First-principles data

* Sr6TeSe5 (space group C2/m), at 300 K: r2SCAN+rVV10 median phonon mean free path for heat conduction 35 nm, v_median of heat-carrying phonons 2.0 km s⁻¹, τ_median of heat-conducting phonons 16 ps
* tetragonal Zr2Ni2InBi (space group #122), T/K = 600: r2SCAN median phonon mean free path for heat conduction 29 nm, v_median of heat-carrying phonons 2.6 km s⁻¹, τ_median of heat-conducting phonons 11 ps